First-principles data

Calculations on CuPtF6 (No. 2) with DFT (PBE) yield a total magnetic moment per formula unit of 1.00 μB.
With DFT (PBE), we obtain for LiCaCl3 (No. 36) a total magnetic moment per formula unit of 0.00 μB.
With r2SCAN meta-GGA, we obtain for Nb6ON (No. 148) a total magnetic moment per formula unit of 0.00 μB.
With r²SCANh, we obtain for CaSeO3 (No. 14) a total magnetic moment per formula unit of 0.00 μB.
With r2SCAN meta-GGA, we obtain for Dy3InSe6 (No. 58) (remark: 4f moments left out) a total magnetic moment per formula unit of 0.00 μB.
Calculations on Pd3IrCo12 (No. 187) with DFT (PBEsol) (remark: another spin order may be lower) yield a total magnetic moment per formula unit of 21.48 μB.
With rev-vdW-DF2, we obtain for PtTa2S6 (No. 12) a total magnetic moment per formula unit of 0.00 μB.
Calculations on MgHgTe2 (I-42d) with HSE06+D3 yield a total magnetic moment per formula unit of 0.00 μB.
Calculations on BaAl2Si2 (No. 139) with r2SCAN meta-GGA yield a total magnetic moment per formula unit of 0.00 μB.
Calculations on Ca3V2O8 (No. 64) with HSE06 hybrid DFT yield a total magnetic moment per formula unit of 0.00 μB.
With r2SCAN meta-GGA, we obtain for TiTe (No. 129) a total magnetic moment per formula unit of 0.00 μB.
Calculations on RuCu6Ni2 (Immm) with HSE06 hybrid DFT (remark: another spin order may be lower) yield a total magnetic moment per formula unit of 3.36 μB.
Calculations on Na2MoCl3Br3 (R3m) with AM05 (remark: another spin order may be lower) yield a total magnetic moment per formula unit of 2.00 μB.
With r²SCAN+D3, we obtain for alpha-Co2Si a total magnetic moment per formula unit of 1.49 μB.
With r²SCAN+U, we obtain for CuMoF6 (No. 2) a total magnetic moment per formula unit of 1.00 μB.
With DFT (PBE), we obtain for TiTaFe4 (No. 156) a total magnetic moment per formula unit of 0.00 μB.
Calculations on Cs2MnCl6 (No. 225) with r²SCAN+U+rVV10 yield a total magnetic moment per formula unit of 0.00 μB.
With r2SCAN meta-GGA, we obtain for Pa2N2S (No. 164) a total magnetic moment per formula unit of 0.00 μB.
Calculations on CsNbCl6 (No. 216) with DFT (PBE) yield a total magnetic moment per formula unit of 0.00 μB.
With HSE06 hybrid DFT, we obtain for K6Si2H5S4F (P21) a total magnetic moment per formula unit of 0.00 μB.
Calculations on MoTiS3Te (P3m1) with DFT-LDA yield a total magnetic moment per formula unit of 0.29 μB.
Calculations on Fe2CoNi (No. 47) with DFT-LDA yield a total magnetic moment per formula unit of 4.57 μB.
Calculations on NH4Fe3(SO4)2(OH)6 (C2) with r²SCAN+U+rVV10 yield a total magnetic moment per formula unit of 0.00 μB.
Calculations on Cu4MnTe4 (No. 121) with BEEF-vdW yield a total magnetic moment per formula unit of 3.17 μB.